Calculated properties

At the r2SCAN+U level, WPaFe$_{2}$O$_{8}$ in #119 shows an electron density of states mass of 6.1 m_e, an effective density of conduction states at 300 K of 3.8e+20 per cm³, a distance to the next conduction band of its spin of 0.34 eV, a hole mass of 38 m_e, a hole density of states mass of 21 m_e and an effective density of valence states at 300 K of 2.3e+21 per cm³. According to r²SCAN, x-dicalcium silicate in #14 has a highest phonon frequency of 1021 cm-1, a highest longitudinal phonon frequency at gamma of 1021 cm-1, a mean phonon frequency of 410 cm-1, a Debye temperature of the mean phonon frequency of 787 K, a widest phonon gap of 246 cm-1 and a zero point energy of 76.3 meV/atom. According to r2SCAN+U, Na$_{2}$CoH$_{2}$P$_{2}$O$_{6}$ in #19 has an electrons per atom (filled shells, O 2p) of 5.1 and a band centre from the valence band top (filled shells, O 2p) of -3.21 eV. According to r2SCAN+rVV10, AcNaS$_{2}$ in #166 has a bulk modulus of 39 GPa.